{"compound": "Al2BeSe4", "space_group": "I-42m", "system": "bands: hse06, direction: fastest, kelvin: 300, field: 100, length: 50", "method": "ensemble Monte Carlo (on r²SCAN's valleys corrected by HSE06)", "Monte Carlo electron mobility along the field [cm2/V·s]": 250}